DFT results

MACE-MPA-0 (machine-learned potential) run on Mn5CdS6 in C2/m (remark: not the ground state) finished: volume of the conventional unit cell = 435.7 Å³, number of atoms in the cell = 24
DFT (r2SCAN) run on V3CuO9 in C2/c finished: unit cell volume = 755.6 Å³, number of atoms in the cell = 52
r2SCAN+U run on PuLa3Rb4O8 in R-3m finished: conventional cell volume (hexagonal axes, Z = 3) = 934.6 Å³, volume per atom = 19.47 Å³
r2SCAN+rVV10 run on HBrO in P212121 finished: cell volume (Z = 4) = 220.2 Å³
DFT (PBE) run on AlScN2 in P4/mmm finished: unit-cell volume = 40.82 Å³, number of formula units Z = 1, volume per atom = 10.20 Å³
PET-OMat-S+D3(BJ) (machine-learned potential) run on cubic SnK2Br6 in Fm-3m finished: cell volume V (36 atoms) = 1181 Å³
hybrid DFT (HSE06) run on AgSb3O6 in P2/m finished: unit cell volume = 156.5 Å³, number of formula units Z = 1, volume per atom = 15.65 Å³
r2SCAN+D3(BJ)-ATM run on NbOBr2 in C2 finished: cell volume (Z = 4) = 370.8 Å³
DFT (r2SCAN) run on AgAu4Zn10 in R-3m finished: cell volume (hexagonal axes, Z = 3) = 810.0 Å³
PET-OMAD-S (machine-learned potential) run on SnMoTe4 in P2/m finished: cell volume V (Z = 1) = 165.7 Å³
DFT (PBEsol) run on chalcopyrite CuGaS2 in I-42d finished: volume of the unit cell = 292.5 Å³, number of atoms in the cell = 16
vdW-DF2 run on PbClI in C2/m finished: unit cell volume = 490.5 Å³, number of formula units Z = 4
PET-OMat-S (machine-learned potential) run on Al6PdCo5 in Cmmm finished: unit cell volume (Z = 2) = 291.3 Å³
GFN1-xTB (tight binding) run on PtS in P42/mmc (remark: doubtful: it relaxed to a cell whose proportions differ from the given one's by over 8%) finished: unit cell volume = 74.49 Å³, number of atoms in the cell = 4
r2SCAN+rVV10 run on PtBa2 in Fm-3m finished: cell volume V = 437.6 Å³, number of formula units Z = 4
DFT (r2SCAN) run on AgPt4Mn in P4/mmm finished: unit cell volume = 184.4 Å³, number of formula units Z = 2